Calculated properties

the learned potential PET-MAD, at its own relaxed structure and not DFT's run on La2AgNaS4 in R-3m finished: equilibrium volume predicted by a machine-learned interatomic potential = 24.57 Å^3/atom, E_f (MLIP energies, MLIP-relaxed geometries) = -1.849 eV per atom, formation energy with respect to competing phases, with relaxations and energies from the same ML interatomic potential = 46 meV per atom
the learned potential PET-MAD, at its own relaxed structure and not DFT's run on SnPt2Ba4 in I-42d finished: equilibrium volume predicted by a machine-learned interatomic potential = 35.11 Å^3/atom, E_f (MLIP energies, MLIP-relaxed geometries) = -0.749 eV per atom, formation energy with respect to competing phases, with relaxations and energies from the same ML interatomic potential = 126 meV per atom